Calculated properties

Au4OS (P-43m) by PBE+U => volume of the conventional unit cell 130.4 Å³, number of atoms in the cell 6, volume per atom 21.74 Å³
Sn5O6 (P21/c) by r2SCAN+rVV10 => volume of the conventional unit cell (Z = 2) 378.4 Å³, volume per atom 17.20 Å³
double perovskite Ca3TeO6 by DFT-r2SCAN => volume of the conventional unit cell 259.6 Å³, number of atoms in the cell 20
W2Ta2C3 (C2/m) by DFT-HSE06 => volume of the conventional unit cell (Z = 2) 162.9 Å³
Mo2NbS3Se3 (Cm) by PBE+D3(BJ) => volume of the conventional unit cell 335.4 Å³, number of atoms in the cell 18
CaCoSi2 (Cmcm) by DFT-PBEsol => volume of the conventional unit cell 260.6 Å³, number of formula units Z 4
InAu5Sb (P4/mmm) by PET-OMat-S (machine-learned potential) => volume of the conventional unit cell 146.4 Å³, number of atoms in the cell 7, volume per atom 20.91 Å³
B1 LiCl by rev-vdW-DF2 => volume of the conventional unit cell (8 atoms) 133.2 Å³
anti-ReO3 Cu3N by vdW-DF3-opt2 => volume of the conventional unit cell (Z = 1) 55.00 Å³
Li2ZnGe2O6 (P2) by rigid-ion Morse (force field) => volume of the conventional unit cell (11 atoms) 160.2 Å³
TlCeCr2O8 (C2/m) by r2SCAN+U => volume of the conventional unit cell 438.2 Å³, number of atoms in the cell 24
CrSb2O6 (C2/c) by r2SCAN+U => volume of the conventional unit cell 824.4 Å³, number of formula units Z 8